Simulation summary

Formula; Space group; Functional; Result
In2S2BrI; Pmm2; HSE06+D3(BJ); "unit-cell volume 162.3 Å³; number of formula units Z 1"
LaAgPb; P63mc; r2SCAN; unit-cell volume (Z = 2) 165.7 Å³
Au7Ni; Fm-3m; PET-OMat-S (machine-learned potential); "unit-cell volume 547.0 Å³; number of atoms in the cell 32"
TlBiF4; R-3m; WC; "unit-cell volume (hexagonal axes) 323.5 Å³; number of formula units Z 3"
ordered CdTe0.5Se0.5; P-4m2; r²SCAN+rVV10; "unit-cell volume (4 atoms) 125.6 Å³; volume per atom 31.39 Å³"
VLiAs; P4/nmm; r2SCAN; "unit-cell volume 96.48 Å³; number of atoms in the cell 6; volume per atom 16.08 Å³"
VNpB4; P6/mmm; r2SCAN; "unit-cell volume (6 atoms) 56.88 Å³; volume per atom 9.480 Å³"
K2TaNbO6; P4/mmm; RPBE; unit-cell volume (10 atoms) 133.4 Å³
Y4As2Se3; P63/mmc; r²SCAN+rVV10; "unit-cell volume 484.9 Å³; number of atoms in the cell 18"
Zn2Hg2MgO5; R3m; r²SCANh; "unit-cell volume (hexagonal axes) 409.4 Å³; number of formula units Z 3; volume per atom 13.65 Å³"
Al3InP2As2; Cm; r2SCAN; "unit-cell volume 365.8 Å³; number of formula units Z 2; volume per atom 22.86 Å³"
Cd6Te5Se; P31m; SevenNet-l3i5 (machine-learned potential); "unit-cell volume 424.4 Å³; number of formula units Z 1"
Ce4Ge5Si2; P2/m; r2SCAN; unit-cell volume (11 atoms) 247.9 Å³
Al4GaN5; Immm; PBEsol; "unit-cell volume 170.2 Å³; number of formula units Z 2"
Ni2PdSn2; P3m1; r2SCAN; unit-cell volume (5 atoms) 81.55 Å³
beta-gallium monosulfide; -; PET-OMat-S+D3(BJ) (machine-learned potential); unit-cell volume (Z = 4) 170.6 Å³
Zr2YN3; I4/mmm; SevenNet-0 (machine-learned potential); "unit-cell volume 156.6 Å³; number of atoms in the cell 12"
ordered Hg0.5Zn0.5Se0.5Te0.5; R3m; PBE; "unit-cell volume (hexagonal axes) 360.5 Å³; number of atoms in the cell 12; volume per atom 30.04 Å³"
ZnCd3Mg2S6; C222; LDA; "unit-cell volume 545.0 Å³; number of formula units Z 2; volume per atom 22.71 Å³"
VTi5CN5; P3m1; GFN1-xTB (tight binding); "unit-cell volume 106.6 Å³; number of atoms in the cell 12"
SrNi5Ge2; Immm; r2SCAN; unit-cell volume (Z = 2) 233.3 Å³
barium orthothiosilicate; Pnma; r²SCAN+rVV10; "unit-cell volume (Z = 4) 726.0 Å³; volume per atom 25.93 Å³"
Cu2PdAgHf2; I4/mmm; r2SCAN; unit-cell volume (24 atoms) 390.2 Å³
Zn2Si2SbP3; C2; r2SCAN; "unit-cell volume 332.6 Å³; number of formula units Z 2"